| crystal | symmetry | theory | result |
|---|---|---|---|
| V2ClF3 | R-3m | r²SCAN | volume of the conventional unit cell (hexagonal axes, 36 atoms) 585.7 Å³ |
| BaSiF6 (barium fluosilicate) | Fm-3m | r2SCAN+D3(BJ) | unit cell volume 624.5 Å³; number of atoms in the cell 32; volume per atom 19.51 Å³ |
| La2Hf2O5S2 | I4/mmm | r²SCAN | unit-cell volume (22 atoms) 390.9 Å³; volume per atom 17.77 Å³ |
| rhombohedral barium metatitanate | - | r2SCAN+D3(BJ)-ATM | unit cell volume (hexagonal axes, Z = 3) 193.5 Å³ |
| SiH2 | Pnma | r2SCAN+rVV10 | cell volume 196.9 Å³; number of atoms in the cell 12; volume per atom 16.41 Å³ |
| Cs6K7 | P6_3/mmc | r2SCAN+rVV10 | volume of the unit cell 2453 Å³; number of atoms in the cell 26 |
| LiRuIn2 | Fm-3m | MACE-MPA-0 (machine-learned potential) | conventional cell volume 274.6 Å³; number of atoms in the cell 16; volume per atom 17.16 Å³ |
| Li8SiGeO8 | Amm2 | LAK | unit-cell volume 337.7 Å³; number of formula units Z 2 |